{"compound": "C9H12N4O2S", "space_group": "C2/m", "method": "r²SCAN+rVV10", "mean Bader effective charge QB of C [e]": 0.66, "mean Bader effective charge QB of H [e]": 0.14, "mean Bader effective charge QB of O [e]": -1.19, "mean Bader effective charge QB of N [e]": -1.31, "mean Bader effective charge QB of S [e]": 0.06}
{"compound": "Hf6CrGa2", "space_group": "P-62m, no. 189", "method": "r²SCAN", "mean Bader effective charge QB of Hf [e]": 0.83, "mean Bader effective charge QB of Cr [e]": -1.70, "mean Bader effective charge QB of Ga [e]": -1.65}
{"compound": "LaF3", "space_group": "P63cm", "method": "r²SCAN", "mean Bader effective charge QB of La [e]": 2.41, "mean Bader effective charge QB of F [e]": -0.80}
{"compound": "Ta5Mo4Mn", "space_group": "P4/mmm, no. 123", "method": "r²SCAN", "mean Bader effective charge QB of Ta [e]": 0.59, "mean Bader effective charge QB of Mo [e]": -0.58, "mean Bader effective charge QB of Mn [e]": -0.67}
{"compound": "La3PdZn", "space_group": "C2/m", "method": "r²SCAN", "mean Bader effective charge QB of La [e]": 0.97, "mean Bader effective charge QB of Pd [e]": -1.65, "mean Bader effective charge QB of Zn [e]": -1.26}
{"compound": "Li2SrPaF8", "space_group": "I-4, no. 82", "method": "r²SCAN", "mean Bader effective charge QB of Li [e]": 0.92, "mean Bader effective charge QB of Sr [e]": 1.73, "mean Bader effective charge QB of Pa [e]": 2.96, "mean Bader effective charge QB of F [e]": -0.82}
{"compound": "FrTaTeO6", "space_group": "P312, no. 149", "method": "r²SCAN", "mean Bader effective charge QB of Fr [e]": 0.94, "mean Bader effective charge QB of Ta [e]": 3.01, "mean Bader effective charge QB of Te [e]": 3.41, "mean Bader effective charge QB of O [e]": -1.23}
{"compound": "Ti3TeCl7", "space_group": "P3m1, no. 156", "method": "r²SCAN+U+rVV10", "mean Bader effective charge QB of Ti [e]": 1.80, "mean Bader effective charge QB of Te [e]": -0.71, "mean Bader effective charge QB of Cl [e]": -0.67}
{"compound": "Ba2CaWO6", "space_group": "C2/m, no. 12", "method": "r²SCAN", "mean Bader effective charge QB of Ba [e]": 1.60, "mean Bader effective charge QB of Ca [e]": 1.57, "mean Bader effective charge QB of W [e]": 3.13, "mean Bader effective charge QB of O [e]": -1.32}
{"compound": "Y6SbAs3P2", "space_group": "C2/m, no. 12", "method": "r²SCAN", "mean Bader effective charge QB of Y [e]": 1.82, "mean Bader effective charge QB of Sb [e]": -1.67, "mean Bader effective charge QB of As [e]": -1.82, "mean Bader effective charge QB of P [e]": -1.90}
{"compound": "Ca2Si9B36C", "space_group": "Cm", "method": "r²SCAN", "mean Bader effective charge QB of Ca [e]": 1.44, "mean Bader effective charge QB of Si [e]": 1.18, "mean Bader effective charge QB of B [e]": -0.31, "mean Bader effective charge QB of C [e]": -2.41}
{"compound": "Y2TiNi4Ge3", "space_group": "P-4m2, no. 115", "method": "r²SCAN", "mean Bader effective charge QB of Y [e]": 1.71, "mean Bader effective charge QB of Ti [e]": 1.21, "mean Bader effective charge QB of Ni [e]": -0.68, "mean Bader effective charge QB of Ge [e]": -0.63}
{"compound": "Ca2AgGa2", "space_group": "P4/mbm, no. 127", "method": "r²SCAN", "mean Bader effective charge QB of Ca [e]": 1.34, "mean Bader effective charge QB of Ag [e]": -0.81, "mean Bader effective charge QB of Ga [e]": -0.93}
{"compound": "Sr3Rh4Sb4", "space_group": "I-43m, no. 217", "method": "r²SCAN", "mean Bader effective charge QB of Sr [e]": 1.39, "mean Bader effective charge QB of Rh [e]": -0.73, "mean Bader effective charge QB of Sb [e]": -0.31}
{"compound": "NaAg2CuCl5", "space_group": "Cmc2_1, no. 36", "method": "r²SCAN+U+rVV10", "mean Bader effective charge QB of Na [e]": 0.88, "mean Bader effective charge QB of Ag [e]": 0.65, "mean Bader effective charge QB of Cu [e]": 0.91, "mean Bader effective charge QB of Cl [e]": -0.62}
{"compound": "AgTeO4", "space_group": "Pca2_1, no. 29", "method": "r²SCAN", "mean Bader effective charge QB of Ag [e]": 1.12, "mean Bader effective charge QB of Te [e]": 3.43, "mean Bader effective charge QB of O [e]": -1.14}
{"compound": "Hf2Ru3Al", "space_group": "P4/mmm", "method": "r²SCAN", "mean Bader effective charge QB of Hf [e]": 1.58, "mean Bader effective charge QB of Ru [e]": -1.63, "mean Bader effective charge QB of Al [e]": 1.75}
{"compound": "Ca2ScNi3As4", "space_group": "P-4m2, no. 115", "method": "r²SCAN", "mean Bader effective charge QB of Ca [e]": 1.42, "mean Bader effective charge QB of Sc [e]": 1.53, "mean Bader effective charge QB of Ni [e]": -0.22, "mean Bader effective charge QB of As [e]": -0.93}
{"compound": "KNaMoO2F4", "space_group": "P4/nmm, no. 129", "method": "r²SCAN", "mean Bader effective charge QB of K [e]": 0.90, "mean Bader effective charge QB of Na [e]": 0.91, "mean Bader effective charge QB of Mo [e]": 2.99, "mean Bader effective charge QB of O [e]": -1.00, "mean Bader effective charge QB of F [e]": -0.70}
{"compound": "CsEuZnSe3", "space_group": "Cmcm, no. 63", "method": "r²SCAN+rVV10", "mean Bader effective charge QB of Cs [e]": 0.81, "mean Bader effective charge QB of Eu [e]": 1.66, "mean Bader effective charge QB of Zn [e]": 0.73, "mean Bader effective charge QB of Se [e]": -1.07}
{"compound": "VCuAu2", "space_group": "P4/mmm, no. 123", "method": "r²SCAN", "mean Bader effective charge QB of V [e]": 1.10, "mean Bader effective charge QB of Cu [e]": 0.29, "mean Bader effective charge QB of Au [e]": -0.70}
{"compound": "MgHgP2O7", "space_group": "P-1", "method": "r²SCAN", "mean Bader effective charge QB of Mg [e]": 1.79, "mean Bader effective charge QB of Hg [e]": 1.24, "mean Bader effective charge QB of P [e]": 3.89, "mean Bader effective charge QB of O [e]": -1.54}
{"compound": "Sr4BiO6", "space_group": "R-3c", "method": "r²SCAN", "mean Bader effective charge QB of Sr [e]": 1.58, "mean Bader effective charge QB of Bi [e]": 1.99, "mean Bader effective charge QB of O [e]": -1.38}
{"compound": "Nb3B4", "space_group": "Immm, no. 71", "method": "r²SCAN", "mean Bader effective charge QB of Nb [e]": 1.20, "mean Bader effective charge QB of B [e]": -0.90}
{"compound": "Rb3Ba2UTe6", "space_group": "C2/m", "method": "r²SCAN+rVV10", "mean Bader effective charge QB of Rb [e]": 0.78, "mean Bader effective charge QB of Ba [e]": 1.40, "mean Bader effective charge QB of U [e]": 1.82, "mean Bader effective charge QB of Te [e]": -1.16}
{"compound": "trigonal HfMo2O8", "space_group": "P-31c, no. 163", "method": "r²SCAN+rVV10", "mean Bader effective charge QB of Hf [e]": 2.82, "mean Bader effective charge QB of Mo [e]": 2.78, "mean Bader effective charge QB of O [e]": -1.05}
{"compound": "Ag2Bi2Al2S3Cl8", "space_group": "P-62c, no. 190", "method": "r²SCAN+rVV10", "mean Bader effective charge QB of Ag [e]": 0.48, "mean Bader effective charge QB of Bi [e]": 1.44, "mean Bader effective charge QB of Al [e]": 2.46, "mean Bader effective charge QB of S [e]": -0.76, "mean Bader effective charge QB of Cl [e]": -0.81}
{"compound": "LuScO3", "space_group": "P63cm", "method": "r²SCAN", "mean Bader effective charge QB of Lu [e]": 2.22, "mean Bader effective charge QB of Sc [e]": 2.06, "mean Bader effective charge QB of O [e]": -1.43}
{"compound": "Ba3SrIn2", "space_group": "Pmc2_1, no. 26", "method": "r²SCAN", "mean Bader effective charge QB of Ba [e]": 0.97, "mean Bader effective charge QB of Sr [e]": 1.19, "mean Bader effective charge QB of In [e]": -2.05}
{"compound": "BaPd3Sn2", "space_group": "P6/mmm, no. 191", "method": "r²SCAN", "mean Bader effective charge QB of Ba [e]": 1.31, "mean Bader effective charge QB of Pd [e]": -0.64, "mean Bader effective charge QB of Sn [e]": 0.30}
{"compound": "ScHf4S8", "space_group": "R-3m, no. 166", "method": "r²SCAN", "mean Bader effective charge QB of Sc [e]": 1.76, "mean Bader effective charge QB of Hf [e]": 2.08, "mean Bader effective charge QB of S [e]": -1.26}
{"compound": "LaCeO2Br2", "space_group": "P4mm, no. 99", "method": "r²SCAN+rVV10", "mean Bader effective charge QB of La [e]": 2.09, "mean Bader effective charge QB of Ce [e]": 2.07, "mean Bader effective charge QB of O [e]": -1.34, "mean Bader effective charge QB of Br [e]": -0.75}